Simulation summary

| crystal | symmetry | method | mean interband ε2 from 800 to 2500 nm |
|---|---|---|---|
| Ni2 Si4 Sr1 Y1 | Amm2 | r2SCAN | 22 |